Q: What does DFT-PBEsol give for elemental bismuth in Im-3m?
A: The unit cell volume (2 atoms) is 59.90 Å³.

Q: What does DFT-PBE give for nickel monosilicide in Cmmm?
A: The unit cell volume (Z = 2) is 45.95 Å³.